Simulation summary

| formula | symmetry | functional | result |
|---|---|---|---|
| WSi | I4$_1$/amd | DFT-PBE | cell volume (Z = 8) 255.0 Å³; volume per atom 15.94 Å³ |
| PbNiO3 | R3c | hybrid DFT (HSE06) | cell volume (hexagonal axes) 351.9 Å³; number of atoms in the cell 30; volume per atom 11.73 Å³ |
| Zr$_4$Fe$_2$N | Fd$\bar{3}$m | DFT (r2SCAN) | conventional cell volume 1840 Å³; number of formula units Z 16 |
| NaAuTe$_2$ | P2$_1$/c | r2SCAN+rVV10 | unit-cell volume (8 atoms) 239.0 Å³ |
| ZnAlCrO4 | P-4m2 | r2SCAN+U | volume of the unit cell (28 atoms) 276.1 Å³ |
| strontium indium oxide (SrIn$_2$O$_4$) | Ama2 | SevenNet-l3i5+D3(BJ) (machine-learned potential) | unit-cell volume 495.5 Å³; number of atoms in the cell 28 |
| NbRuSb half-Heusler | - | PET-MAD-S 1.6 (machine-learned potential) | cell volume V (12 atoms) 233.9 Å³ |
| 4H-SnS2 | P63mc | PBE+D3(BJ) | cell volume 135.0 Å³; number of atoms in the cell 6; volume per atom 22.50 Å³ |